DFT results

half-Heusler ScPdBi (space group F-43m) was studied in r2SCAN, where its C_V at 50 K equals 27.3 J/(mol K), its C_V at 100 K equals 53.7 J/(mol K), its C_V at 200 K equals 68.4 J/(mol K), its C_V at 298 K equals 71.7 J/(mol K), its C_V at 600 K equals 74.1 J/(mol K) and its C_V at 1000 K equals 74.4 J/(mol K).
Within r2SCAN+rVV10, Rb3Mn2Se4 (space group C2/c) is found to have an E_above_hull of 41 meV per atom, a cohesive energy of the solid of 3.41 eV per atom, a D(E_F) of 0.30 per eV per atom, a bare electronic specific heat coefficient γ of 6.39 mJ/(mol K²) and a D_calc of 4.03 g/cc.